{"formula": "Ag8Zn2Al", "sg": "C2/m", "xc": "r2SCAN meta-GGA", "shortest Ag–Zn distance [Å]": 2.73, "shortest Ag–Al distance [Å]": 2.76}
{"formula": "LaAuAl₅", "sg": "P4/mmm, tetragonal", "xc": "r2SCAN meta-GGA", "shortest Au–Al distance [Å]": 2.64, "NN Al–Al separation [Å]": 2.86, "shortest La–Al distance [Å]": 3.08}
{"formula": "MgMn(OH)₂Cl₂", "sg": "P3m1, trigonal", "xc": "r2SCAN+U+rVV10", "shortest O–H distance [Å]": 0.97, "shortest Mg–O distance [Å]": 2.11, "shortest Mn–O distance [Å]": 2.14, "shortest Mg–Cl distance [Å]": 2.56, "shortest Mn–Cl distance [Å]": 2.60}
{"formula": "HfCoCuSn", "sg": "F-43m, cubic", "xc": "r2SCAN meta-GGA", "shortest Co–Sn distance [Å]": 2.71, "shortest Hf–Co distance [Å]": 2.71, "shortest Hf–Cu distance [Å]": 2.71}
{"formula": "La₂ScIr₄Ga₃", "sg": "P-4m2, tetragonal", "xc": "r2SCAN meta-GGA", "shortest Ir–Ga distance [Å]": 2.48, "shortest Sc–Ir distance [Å]": 2.64, "shortest La–Ga distance [Å]": 3.24}
{"formula": "CsEuMgTe₃", "sg": "Cmcm, orthorhombic", "xc": "r2SCAN+rVV10", "shortest Mg–Te distance [Å]": 2.77, "shortest Eu–Te distance [Å]": 3.18, "shortest Cs–Te distance [Å]": 3.80}
{"formula": "BaFeC", "sg": "P4/nmm", "xc": "r2SCAN+rVV10", "shortest Fe–C distance [Å]": 1.95, "shortest Ba–C distance [Å]": 3.15}
{"formula": "Na3Tl2InI6", "sg": "C2/m", "xc": "r2SCAN+rVV10", "shortest Na–I distance [Å]": 3.22, "shortest In–I distance [Å]": 3.46, "shortest Tl–I distance [Å]": 3.47}
{"formula": "K₂NpI₂Cl₄", "sg": "C2/m, monoclinic", "xc": "r2SCAN+rVV10", "shortest Np–Cl distance [Å]": 2.60, "shortest Np–I distance [Å]": 3.00, "shortest K–Cl distance [Å]": 3.22}
{"formula": "EuAu₂AlSi", "sg": "P4/nmm, tetragonal", "xc": "r2SCAN meta-GGA", "shortest Au–Si distance [Å]": 2.44, "shortest Au–Al distance [Å]": 2.59, "shortest Eu–Si distance [Å]": 3.27}
{"formula": "Sc₂Ga₃", "sg": "Cmcm, orthorhombic", "xc": "r2SCAN meta-GGA", "NN Ga–Ga separation [Å]": 2.44, "shortest Sc–Ga distance [Å]": 2.85}
{"formula": "Cs₂S₅O₁₆", "sg": "P2₁, monoclinic", "xc": "r2SCAN meta-GGA", "shortest S–O distance [Å]": 1.42, "shortest Cs–O distance [Å]": 3.11}
{"formula": "InZr₅S₈", "sg": "Cm, monoclinic", "xc": "r2SCAN meta-GGA", "shortest Zr–S distance [Å]": 2.53, "shortest In–S distance [Å]": 3.10}
{"formula": "La₆MgZn₅", "sg": "Immm, orthorhombic", "xc": "r2SCAN meta-GGA", "shortest La–Zn distance [Å]": 3.20, "shortest La–Mg distance [Å]": 3.35}
{"formula": "Pd₂Zn", "sg": "P2/m, monoclinic", "xc": "r2SCAN meta-GGA", "shortest Pd–Zn distance [Å]": 2.59}
{"formula": "La₂Pd₄P₃", "sg": "I-4m2, tetragonal", "xc": "r2SCAN meta-GGA", "shortest Pd–P distance [Å]": 2.34, "shortest La–P distance [Å]": 3.14}
{"formula": "Na₅Zr₂F₁₃", "sg": "C2/m, monoclinic", "xc": "r2SCAN meta-GGA", "shortest Zr–F distance [Å]": 2.05, "shortest Na–F distance [Å]": 2.28}
{"formula": "FeMo₃S₄", "sg": "P-1, triclinic", "xc": "r2SCAN meta-GGA", "shortest Fe–S distance [Å]": 2.36, "shortest Mo–S distance [Å]": 2.41}
{"formula": "Gd₂GeAt₂", "sg": "P-3m1, trigonal", "xc": "r2SCAN+rVV10", "shortest Gd–Ge distance [Å]": 2.93, "shortest Gd–At distance [Å]": 3.26}
{"formula": "CrFeAs4", "sg": "P2/m", "xc": "r2SCAN meta-GGA", "shortest Fe–As distance [Å]": 2.39, "shortest Cr–As distance [Å]": 2.49}
{"formula": "zinc ultraphosphate (ZnP₄O₁₁)", "sg": "P2₁/c, monoclinic", "xc": "r2SCAN meta-GGA", "shortest P–O distance [Å]": 1.46, "shortest Zn–O distance [Å]": 2.03}
{"formula": "HfPd₅Au₆", "sg": "Immm, orthorhombic", "xc": "r2SCAN meta-GGA", "shortest Hf–Pd distance [Å]": 2.79, "shortest Pd–Au distance [Å]": 2.80}
{"formula": "Tutton salt K₂Ni(SeO₄)₂·6H₂O", "xc": "r2SCAN+U", "shortest H–O distance [Å]": 0.98, "shortest Se–O distance [Å]": 1.64, "shortest Ni–O distance [Å]": 2.01, "shortest K–O distance [Å]": 2.74}
{"formula": "HfCo₅", "sg": "Cmmm, orthorhombic", "xc": "r2SCAN meta-GGA", "NN Co–Co separation [Å]": 2.38, "shortest Hf–Co distance [Å]": 2.57}
{"formula": "La4FeGa3O12", "sg": "P-1", "xc": "r2SCAN+U", "shortest Ga–O distance [Å]": 1.97, "shortest Fe–O distance [Å]": 2.01, "shortest La–O distance [Å]": 2.41}
{"formula": "Nb₂Fe₃Ge", "sg": "P6₃/mmc, hexagonal", "xc": "r2SCAN meta-GGA", "NN Fe–Fe separation [Å]": 2.36, "shortest Fe–Ge distance [Å]": 2.50, "shortest Nb–Ge distance [Å]": 2.85}
{"formula": "LiSc₃I₈", "sg": "R-3m, rhombohedral", "xc": "r2SCAN+rVV10", "shortest Sc–I distance [Å]": 2.92, "shortest Li–I distance [Å]": 2.93}
{"formula": "MgGaF5", "sg": "Immm", "xc": "r2SCAN meta-GGA", "shortest Ga–F distance [Å]": 1.83, "shortest Mg–F distance [Å]": 1.88}
{"formula": "CaNi₃As₂", "sg": "C2/m, monoclinic", "xc": "r2SCAN meta-GGA", "shortest Ni–As distance [Å]": 2.28, "shortest Ca–As distance [Å]": 2.91}
{"formula": "Ba2PuSbO6", "sg": "C2/m", "xc": "r2SCAN+U", "shortest Sb–O distance [Å]": 2.00, "shortest Pu–O distance [Å]": 2.32, "shortest Ba–O distance [Å]": 2.78}
{"formula": "Tl2CdGeSe4", "sg": "I-42m", "xc": "r2SCAN+rVV10", "shortest Ge–Se distance [Å]": 2.38, "shortest Cd–Se distance [Å]": 2.68, "shortest Tl–Se distance [Å]": 3.32}
{"formula": "USe2Br", "sg": "Cmcm", "xc": "r2SCAN+rVV10", "shortest U–Se distance [Å]": 2.83, "shortest U–Br distance [Å]": 2.87}